Simulation summary

crystal & theory & energy per unit interface area [J/m²] \\
\hline
LaSi/Si(001) Schottky junction, with interfacial B & r2SCAN & 0.66 \\
PdCoO₂/GaSb(110) Schottky junction & r2SCAN & -1.71 \\
Re/InGaAs₂(110) Schottky junction & r2SCAN & 1.30 \\
MoSi₂/BeTe(110) Schottky junction & r2SCAN & 2.09 \\
RhSi/Si(110) Schottky junction, with interfacial C & r2SCAN & 1.28 \\
Bi/InAlP₂(110) Schottky junction & r2SCAN & 0.62 \\
Nb₃Pt/BP(001) Schottky junction & r2SCAN & 1.39 \\
La₅Si₃/Si(111) Schottky junction, with interfacial Se & r2SCAN & -0.82 \\